Within r²SCAN, VInBiF6 in P3, trigonal is found to have a density of 5.547 g/cm³, a mean distance to the nearest neighbour of 2.147 Å, a lattice constant a of 5.902 Å and a mean distance from the Bi site to its 3 nearest neighbours of 2.191 Å.

Within r²SCAN+rVV10, a-(SiO2)0.614(CaO)0.169(TiO2)0.159(Al2O3)0.058 (remark: a learned potential made the glass) is found to have a density of 2.72 g/cm³.

a-Ge13Si12Se75 (at.%) was studied in a learned potential, where its density equals 3.585 g/cm³, its number density equals 29.967 atoms/nm³ and its mean coordination equals 2.504.

a-Ge44As26Te10Se20 (at.%) was studied in r²SCAN+rVV10 (remark: a learned potential made the glass), where its density equals 5.013 g/cm³, its Young's modulus equals 35.680 GPa, its mean coordination equals 3.177, its mean bond length equals 2.507 Å and its formation energy equals 0.026 eV/atom.

Within r²SCAN, Cr2ZnGe in I4/mcm, tetragonal is found to have a density of 6.81 g/cm³, an energy above competing phases of 62 meV/atom, a cohesive energy of 3.07 eV/atom and a states at Fermi level of 0.48 per eV per atom.

Within r²SCAN, BaSrPb4 in P2/m, monoclinic is found to have a density of 7.971 g/cm³, a mean distance to the nearest neighbour of 3.197 Å, a lattice constant a of 5.390 Å, a lattice constant b of 4.866 Å, a lattice constant c of 8.369 Å and a β of the conventional cell of 90.53 °.

a-HfO2–SiO2 (82 mol% HfO2, 18 mol% SiO2) was studied in r²SCAN+rVV10 (remark: a learned potential made the glass), where its density equals 8.19 g/cm³.

ErHg2Pb in P4/mmm, tetragonal was studied in r²SCAN+rVV10, where its density equals 13.44 g/cm³, its energy above competing phases equals -3 meV/atom and its states at Fermi level equals 0.38 per eV per atom.

Within r²SCAN+rVV10, Tl2PdAs4Se6S2 in P-1 is found to have a density of 5.70 g/cm³ and a cohesive energy of 3.16 eV/atom.

Within r²SCAN+U, HfV2O6 in C2/m is found to have a density of 5.10 g/cm³ and an energy above competing phases of 57 meV/atom.

CaNi2LiZn2 in P-3m1 was studied in r²SCAN, where its density equals 5.023 g/cm³, its mean distance to the nearest neighbour equals 2.559 Å, its lattice constant a equals 4.131 Å, its lattice constant c equals 6.604 Å and its mean distance from the Li site to its 12 nearest neighbours equals 2.677 Å.

Gd2MoO6 in C2/c, monoclinic was studied in r²SCAN+U, where its density equals 7.07 g/cm³ and its energy above competing phases equals -51 meV/atom.

YAu2InSe5 in P21/m, monoclinic was studied in r²SCAN+rVV10, where its density equals 7.17 g/cm³, its energy above competing phases equals 30 meV/atom and its cohesive energy equals 3.93 eV/atom.

Within r²SCAN+rVV10, alacranite (As8S9) is found to have a density of 3.45 g/cm³, an energy above competing phases of 5 meV/atom and a cohesive energy of 3.23 eV/atom. In the lab, it shows a density of 3.43 g/cm³ (alacranite, calculated from cell, X-ray cell).

Within r²SCAN+D4, Ta3Te2 in I4/mmm is found to have a density of 11.72 g/cm³, an energy above competing phases of 25 meV/atom and a states at Fermi level of 0.46 per eV per atom.

PbZr3O2 in Pc was studied in r²SCAN+rVV10, where its density equals 8.23 g/cm³, its energy above competing phases equals 93 meV/atom, its cohesive energy equals 6.48 eV/atom and its states at Fermi level equals 0.27 per eV per atom.

Within r²SCAN, CdPb3S4 in Pm-3m is found to have a density of 7.115 g/cm³, a mean distance to the nearest neighbour of 2.930 Å, a lattice constant a of 5.860 Å, a mean distance from Pb to its 6 nearest neighbours of 2.930 Å and a mean distance from Cd to its 6 nearest neighbours of 2.930 Å.

Within r²SCAN+U+rVV10, PtTiSF6 in C2221 is found to have a density of 5.29 g/cm³, an energy above competing phases of 81 meV/atom and a states at Fermi level of 0.14 per eV per atom.

Cu5BO3Se in P1, triclinic was studied in r²SCAN+rVV10, where its density equals 5.74 g/cm³, its energy above competing phases equals 89 meV/atom and its cohesive energy equals 4.68 eV/atom.

Au6InSn in P-6m2, hexagonal was studied in r²SCAN, where its density equals 15.53 g/cm³, its mean distance to the nearest neighbour equals 2.883 Å and its mean distance from the Au site to its 12 nearest neighbours equals 2.996 Å.

Within r²SCAN, ScNbGe in I4/mmm, tetragonal is found to have a density of 6.18 g/cm³, an energy above competing phases of 20 meV/atom, a cohesive energy of 5.47 eV/atom and a states at Fermi level of 0.74 per eV per atom.

Within r²SCAN, LiCu2PS4 in I-42m is found to have a density of 3.41 g/cm³, an energy above competing phases of -7 meV/atom and a cohesive energy of 3.69 eV/atom.

Within r²SCAN+rVV10, Al2WSiON4 in P3m1 is found to have a density of 6.37 g/cm³, an energy above competing phases of 83 meV/atom and a cohesive energy of 6.32 eV/atom.

Ta2OsAl3 in P63/mmc, hexagonal was studied in r²SCAN, where its density equals 11.44 g/cm³, its energy above competing phases equals -3 meV/atom, its cohesive energy equals 6.27 eV/atom and its states at Fermi level equals 0.55 per eV per atom.

Within r²SCAN+rVV10, amorphous Sb40S36Te24 (remark: a learned potential made the glass) is found to have a density of 4.88 g/cm³.

Y3Ni2Be2Si4 in Immm, orthorhombic was studied in r²SCAN, where its density equals 4.80 g/cm³, its energy above competing phases equals 26 meV/atom, its cohesive energy equals 5.12 eV/atom and its states at Fermi level equals 0.43 per eV per atom.

Within r²SCAN+rVV10, a-Al0.55Si0.45O0.83N0.6 (remark: a learned potential made the glass) is found to have a density of 2.98 g/cm³.

Within r²SCAN+U, Sc7W3O20 in P2, monoclinic (without spin polarization) is found to have a density of 5.63 g/cm³.

VSeF2 in Pmmn, orthorhombic was studied in r²SCAN+U+rVV10, where its density equals 3.91 g/cm³ and its energy above competing phases equals 69 meV/atom.

Within r²SCAN, CoNi2B in Pnma, orthorhombic is found to have a density of 8.40 g/cm³, an energy above competing phases of 55 meV/atom, a cohesive energy of 5.22 eV/atom and a states at Fermi level of 0.64 per eV per atom.

Within r²SCAN, chalcopyrite MgSiAs2 in I-42d is found to have a density of 3.59 g/cm³, an energy above competing phases of -21 meV/atom and a cohesive energy of 3.45 eV/atom.

Within r²SCAN, Sc6MnRh5 in Immm is found to have a density of 6.83 g/cm³.